Simulation summary

SiGe (space group P63/mmc) was studied in GFN1-xTB (tight binding), where its cell volume (4 atoms) equals 74.31 Å³ and its volume per atom equals 18.58 Å³.